First-principles data

Task: estimate the r²SCAN result for Sc2HfZn5 in I4/mmm.
Answer: absolute value of the nuclear quadrupole coupling constant of hafnium 834 MHz and maximum hafnium nuclear quadrupole resonance (NQR) frequency 179 MHz